HISS+SOC gives Sc3PdGa5 (space group P-62m) a unit cell volume (Z = 1) of 155.5 Å³. DFT-r2SCAN gives tetragonal TaAgZn2 (space group P4mm, tetragonal) a unit cell volume of 62.29 Å³, a number of atoms in the cell of 4 and a volume per atom of 15.57 Å³. DFT-r2SCAN predicts that cubic Rh7Pd (space group Fm-3m, cubic) has a cell volume (Z = 4) of 443.5 Å³ and a volume per atom of 13.86 Å³. DFT-PBEsol predicts that hcp Co (space group P63/mmc) has a volume of the unit cell of 20.62 Å³ and a number of atoms in the cell of 2.